Calculated properties

Q: What does DFT-r2SCAN give for a dilute solid solution of copper in alpha-pentatantalum trisilicide (I4/mcm)?
A: The Cu solution enthalpy is 0.64 eV, the solution energy of Cu at the solubility limit is 0.81 eV, the misfit volume of Cu is 0.0 Å^3 and the heat of solution at saturation minus that from the element is 0.17 eV.

Q: What does DFT-r2SCAN give for a dilute solid solution of copper in Zr5C4 (C2/m)?
A: The Cu solution enthalpy is 2.07 eV, the solution energy of Cu at the solubility limit is 2.23 eV, the misfit volume of Cu is 9.6 Å^3 and the heat of solution at saturation minus that from the element is 0.16 eV.